tetragonal Sr2ZrPd3As4 (P-4m2, #115) was studied in r2SCAN, where its shear modulus G equals 30.5 GPa, its Young's modulus E equals 81.8 GPa, its Poisson coefficient equals 0.34, its volumetric mass density equals 6.99 g/cm^3, its K equals 86.1 GPa and its universal elastic anisotropy index equals 0.07.